C14H12O8S4 (space group P-1, no. 2) / r2SCAN+rVV10 / stiffness coefficient c44 6.2 GPa / stiffness coefficient c55 10.4 GPa / stiffness coefficient c66 13.6 GPa / stiffness coefficient c14 -2.6 GPa / stiffness coefficient c15 -3.2 GPa / stiffness coefficient c16 12.5 GPa
Ba3SrMg4F16 (space group Cm, no. 8) / r²SCAN (remark: without LO-TO splitting) / top zone-centre optical mode 547 1/cm
InGa2AlAs4 (space group Pmm2, no. 25), +1.6% biaxial strain in the (001) plane, other dimensions held / r²SCAN / softest optical mode frequency at q = 0 (negative if unstable) 58.41 1/cm
ScNi6In6 (space group Immm, no. 71) / r²SCAN / average atomic basin volume of scandium from Bader analysis 12.1 Å^3 / average atomic basin volume of nickel from Bader analysis 13.8 Å^3 / average atomic basin volume of indium from Bader analysis 18.8 Å^3
Ba2CuO2F (space group R-3m), -1% biaxial strain in the (0001) plane / r2SCAN+D3(BJ)-ATM / mean atomic volume 21.2 Å³ per atom
Pd5B2(311) surface (space group C2/c, no. 15) / RPBE / work function φ 4.65 eV
BaLaIn (space group P4/nmm, no. 129) / r²SCAN / μ_0M_s 0.016 T / spin polarisation at the Fermi level 43 %
W2NiP3 (space group C2/m, no. 12) / r²SCAN / stiffness coefficient c11 400 GPa / stiffness coefficient c12 141 GPa / stiffness coefficient c13 133 GPa / stiffness coefficient c22 280 GPa / stiffness coefficient c23 164 GPa / stiffness coefficient c33 411 GPa
Cu2MgSe2 (space group Pnnm, no. 58) / r²SCAN / Mg quadrupolar coupling constant C_Q (absolute value) 6.15 MHz / highest Mg NQR frequency 1.83 MHz / principal EFG component V_zz at the Se site 5.03 ×10²¹ V/m² / EFG asymmetry (Se) 0.69
perovskite LaScO3, temperature: 300, mass of: La, mass: 88.9 / Boltzmann equation in r2SCAN, with La's mass set to 88.9 / share of κ_lat due to interband phonon tunnelling at 300 K (r2SCAN, Boltzmann equation, mass substitution on one element) 9.15 % / 4-phonon to total scattering rate ratio τ_4ph⁻¹/τ_tot⁻¹ for heat-carrying modes with one element's mass rescaled (phonon BTE, r2SCAN, 300 K) 8.0 % / mean free path above which phonons carry half of the heat at 300 K (Boltzmann transport equation, r²SCAN, altered mass for one element) 50.8 nm / κ_L along a at 300 K (BTE, r2SCAN, one element's mass modified) 4.74 W/(m·K) / κ_L along b at 300 K (r2SCAN, phonon BTE, modified mass for one element) 5.66 W/(m·K) / phonon thermal conductivity in the c direction at 300 K from the BTE with r2SCAN force constants and one element assigned a different mass 5.50 W/(m·K)
TlSbS3 (space group Cmc21) / rVV10 / crystallographic density D_x 5.553 g/cc / mean NN distance 2.676 Å / lattice parameter along the a axis 3.957 Å / b lattice parameter 18.77 Å / c 6.801 Å / mean distance d_avg of the 5 nearest atoms from the Tl site 2.787 Å
CaY2In2 (space group P4/mbm) / r²SCAN / closest In–In contact distance 3.00 Å / shortest Y–In bond length 3.17 Å / shortest Ca–In bond length 3.35 Å